Simulation summary

Task: estimate the r2SCAN result for MgPt7Sn2P2 [I4/mmm].
Answer: states at the Fermi level per eV per atom of its element (Pt 5d) 0.31, states at the Fermi level per eV per atom of its element (Sn 5s) 0.11, states at the Fermi level per eV per atom of its element (Sn 5p) 0.52 and states at the Fermi level per eV per atom of its element (P 3p) 0.52

Q: What does r²SCAN+rVV10 give for trigonal Mo2CrS2Se4 [#156] (remark: not the ground state; doubtful)?
A: The lattice constant a is 3.224 Å, the lattice constant c is 19.72 Å, the density is 5.836 g/cm³, the mean distance to the nearest neighbour is 2.453 Å, the shortest distance from Mo to its first shell of neighbours is 2.511 Å and the longest distance from Mo to its first shell of neighbours is 2.512 Å.

Q: What does r²SCAN+rVV10 give for rhombohedral InSnTe [#166]?
A: The calculated least direct gap is 0.09 eV and the calculated band gap with spin-orbit coupling is 0.00 eV.

Task: estimate the HSE06 + spin-orbit coupling result for tetragonal Zr2Ni2AlSb [#122].
Answer: undoped Seebeck coefficient (600 K) -378 μV/K and undoped Seebeck coefficient (900 K) -299 μV/K

Task: estimate the r2SCAN result for YFe2B6 [Immm].
Answer: mean Bader basin volume (Y) 13.0 Å³, mean Bader basin volume (Fe) 9.1 Å³ and mean Bader basin volume (B) 8.2 Å³

Q: What does r2SCAN give for monoclinic Pu3Si2 [#14]?
A: The states at the Fermi level is 1.07 per eV per atom.

Task: estimate the HSE06 result for a (110) slab of tetragonal Hf2FeIn [#123] (10.7 Å film).
Answer: work function 4.25 eV

Q: What does r2SCAN give for HfTaRe2 [Fm-3m]?
A: The ratio of the second-greatest to the greatest of the three principal plasma energies is 1, the share of sunlight that a flat surface absorbs is 43 %, the transmittance of daylight through a film 200 nm thick is 0.00 %, the plasmonic quality −ε1/ε2 at 555 nm is 0.00, the reflectance at 555 nm is 46 % and the contrast of the reflectance between polarisations at 555 nm is 0 points.

Task: estimate the r²SCAN+D3(BJ) result for tetragonal ordered KLiSe0.5Te0.5 [#99] (-2.4% uniaxial strain along [110]).
Answer: static dielectric constant 7.6

Q: What does r²SCAN+U give for monoclinic SrCuRuO6 [#5]?
A: The quadrupole coupling size (Cu) is 77.6 MHz, the highest NQR line (Cu) is 39.1 MHz, the field gradient Vzz (Ru) is -2.86 ×10²¹ V/m², the field gradient's asymmetry (Ru) is 0.41, the quadrupole coupling size (Ru) is 31.8 MHz and the highest NQR line (Ru) is 9.25 MHz.

Q: What does r2SCAN give for Ta2W2O11 [C2] (remark: has imaginary modes)?
A: The electronic permittivity is 3.74, the refractive index is 1.93, the birefringence is 0.088, the reflectance below the gap is 0.101, the electronic polarisability is 32.6 Å³ per formula unit and the highest polar longitudinal frequency is 1013 cm-1.

Q: What does r2SCAN give for O(i) in tetragonal Ti4Ga2AlGe5 [#119]?
A: The binding energy of one added O atom is 2.37 eV, the volume that one added O atom takes up is 10.4 Å³ and the change of the cell's net moment with one O atom added is 0.00 μB.